* InGa2AsSb2 (Cm): GGA-PBEsol unit-cell volume 681.8 Å³, number of formula units Z 4
* PdSnS$_{4}$ (C2/m): r2SCAN+rVV10 unit-cell volume 247.4 Å³, number of atoms in the cell 12
* MgZnSeTe (Pmm2): DFT-LDA unit-cell volume (4 atoms) 108.8 Å³, volume per atom 27.20 Å³
* Nb$_{2}$MoIr (P4/mmm): PET-MAD-S 1.6 (machine-learned potential) unit-cell volume 65.84 Å³, number of formula units Z 1, volume per atom 16.46 Å³
* rutile-type iridium(IV) oxide: GGA-PBE unit-cell volume (Z = 2) 64.90 Å³, volume per atom 10.82 Å³
* HfZrGe$_{2}$O$_{8}$ (I$\bar{4}$m2): GGA-PBE unit-cell volume 291.4 Å³, number of formula units Z 2
* α-titanium: PET-OMat-S (machine-learned potential) unit-cell volume (2 atoms) 34.66 Å³
* Co$_{3}$Pd$_{5}$Ni$_{2}$ (P3m1): EAM (force field) unit-cell volume 131.7 Å³, number of atoms in the cell 10
* Li3RhAl4 (I4/mmm): r²SCAN unit-cell volume 224.2 Å³, number of formula units Z 2
* HfTi$_{3}$Cu$_{2}$ (P4mm): GGA-PBEsol unit-cell volume 93.81 Å³, number of formula units Z 1
* Zn$_{3}$STe$_{2}$ (C222): AM05 unit-cell volume 600.8 Å³, number of formula units Z 4, volume per atom 25.03 Å³
* Nb7Fe3B8 (P6/mmm): r²SCAN unit-cell volume (18 atoms) 198.7 Å³, volume per atom 11.04 Å³